Simulation summary

Crystal	Symmetry	System	Method	Remark	Result	experiment
SnGe2O4	P42/mbc	-	r2SCAN shifted to the HSE06 gap	-	theoretical absorption onset relative to the band gap 0.08 eV; photon energy at which the direct absorption coefficient reaches 10 μm⁻¹ 4.11 eV; direct optical absorption coefficient α at λ = 589 nm 0.00 per μm; maximum theoretical PV efficiency for a 0.5-micrometer-thick absorber (direct absorption only) 7.9 %	-
TiRuNiZn	Pmmm	-	GGA-PBEsol	-	ρ(300 K) 14 μΩ-cm	-
C12H8B2Br2O2	P21/c	-	r2SCAN+rVV10	-	band-gap shift per unit pressure -210 meV/GPa; theoretical bandgap volume deformation potential αV 2.86 eV; theoretical change in the smallest direct energy gap per unit volumetric strain 1.11 eV; K 13.6 GPa	-
monoclinic HfO2	P21/c	Si on Hf's site next to interstitial Cu	PBE0	some electrons of Si_Hf(-2) may be the host's own	Eb for (Si_Hf-Cu_i)^{-} from Si_Hf^{2-} + Cu_i^{+} (isolated defects minus complex) 2.21 eV	-
green phase BaDy2CuO5	-	-	r2SCAN+U	-	per-atom electron population of the occupied Ba(5p) states 5.9; band center ε_5p − E_VBM of occupied Ba states -10.98 eV; per-atom electron population of the occupied Dy(5d) states 1.3; band center ε_5d − E_VBM of occupied Dy states -2.68 eV; per-atom electron population of the occupied Cu(3d) states 9.2; band center ε_3d − E_VBM of occupied Cu states -3.50 eV	-
CsMnGaF7	C2	temperature: 300	r2SCAN+U	-	four-phonon contribution to the total scattering rate of heat-carrying phonons at 300 K (BTE, r2SCAN+U) 16.3 %; Λ50 (r2SCAN+U phonon BTE, 300 K) 2.5 nm	-
Sr2CoSbN	P4/mmm	-	r²SCAN	-	DOS at the Fermi level (SOC included) 0.60 per eV per atom	-
MnGaMoO6	P42nm	-	r2SCAN+U and HSE06	-	highest LO frequency of the IR-active modes 772 cm-1	-
Lu5Ge3	P63/mcm	-	r²SCAN	-	ρ_calc 9.97 g/cc; energy relative to the most stable decomposition products -65 meV/atom; atomization energy per atom 5.03 eV atom⁻¹; total DOS at the Fermi energy 0.43 per eV per atom	-
CuAu8Ga2	C2/m	-	r²SCAN	-	bare intraband plasma frequency ħω_p 5.96 eV; lowest bare plasma energy over all polarisations 4.69 eV; energy of the lowest-lying plasmon 10.81 eV; −ε1/ε2 at 633 nm 0.74; solar-weighted absorptance of an optically thick sample 30 %; visible light transmittance of a 10 nm film 31 %	-
YPt4	Imma	-	r²SCAN	-	energy width ΔE of the hyperbolic window 0.00 eV; mean imaginary dielectric constant ε₂ due to interband transitions at wavelengths of 800 to 2500 nm 45	-
In2AlP2As	I-4m2	at the lattice parameters of Ga2AlP2As	RS-DDH	-	theoretical bandgap energy 1.8 eV	-
Ca4Pd2Cu	Cm	-	r²SCAN	-	DOS at the Fermi level 0.38 per eV per atom	-
Ir2Si3	P63/mmc	-	G0W0 from r2SCAN	-	inelastic lifetime τ of 2 eV electrons in the G0W0 approximation 10.7 fs; single-shot GW inelastic MFP of excited electrons at 2 eV 8.1 nm; single-shot GW inelastic MFP of excited electrons at 5 eV 1.9 nm; G0W0 hole lifetime at 2 eV 10.4 fs; inelastic scattering length of holes at 2 eV in the G0W0 approximation 2.6 nm	-
CsK2RhO2	I4/mmm	-	r²SCAN	-	volume per atom 24 Å³/atom	-
Ac2CoSnO6	C2/m	-	r2SCAN+U	-	average cobalt spin moment with its induced spin polarisation included 3 μB	-
SrPt2GaGe	P4/nmm	-	r²SCAN	-	plasma energy 4.62 eV; rms electron group velocity at EF 6.20 ×10⁵ m/s; product of resistivity and mean free path 15.3 ×10⁻¹⁶ Ω m²; minimum plasma energy ħω_p 2.80 eV; largest principal plasma frequency 5.30 eV; ρλ along the most favorable axis 11.8 ×10⁻¹⁶ Ω m²	-
K5CaTaP4	Cc	-	HSE	-	theoretical minimum direct energy gap 2.16 eV; theoretical band-gap energy (incl. SOC) 2.04 eV; theoretical minimum direct band gap with spin-orbit coupling 2.15 eV	-
ordered Ba0.5Sr0.5As3	Cm	electrons	r2SCAN + SOC	The undoped crystal's own electrons and holes change the coefficient by 10 μV/K or more up to 10²⁰ per cm³ at 300 K, up to 10²⁰ at 600 K and up to 10²⁰ at 900 K, and the second set's often at heavier doping and lower temperature too. Those values, of which some even have their sign reversed, hang on the overlap, and on giving electrons and holes the same relaxation time. r2SCAN can close a real gap. HSE06 gives these bands a gap of 0.03 eV	maximum PF/τ at 300 K 10 ×10¹⁰ W/(m K² s); maximum PF/τ at 600 K 31 ×10¹⁰ W/(m K² s); maximum PF/τ at 900 K 53 ×10¹⁰ W/(m K² s)	-
SrMg2AuGa	I4mm	-	r²SCAN	-	energy width ΔE of the hyperbolic window 0.00 eV; mean imaginary dielectric constant ε₂ due to interband transitions at wavelengths of 800 to 2500 nm 22	-
BaLaGa2Ge2	P-3m1	-	r²SCAN	-	phonon-induced electrical resistivity parallel to the basal plane at 300 K 84.09 μΩ-cm; c-axis electron-phonon resistivity at 300 K 125.2 μΩ-cm; EPC constant λ 0.885; electronic mean free path at T = 300 K 2.751 nm	-
LiAlAs2O7	C2	-	r²SCAN	-	static εr 10	-
zinc-blende ZnS	F-43m	(100) surface, ending in half a plane of Zn over S, from the bulk band edges	HSE	-	surface EA 2.9 eV	ZnS (cubic, F-43m): surface electron affinity = 3.9 eV (298 K)
GaAs0.25P0.75/In0.0625Al0.9375As heterostructure, strained to AlP0.75Sb0.25 (001)	-	-	HSE06 + SOC	-	electron barrier from GaAs0.25P0.75 into In0.0625Al0.9375As -0.0548 eV; hole barrier from GaAs0.25P0.75 into In0.0625Al0.9375As 0.276 eV; theoretical band gap of GaAs0.25P0.75 1.68 eV; theoretical band gap of In0.0625Al0.9375As 1.90 eV	-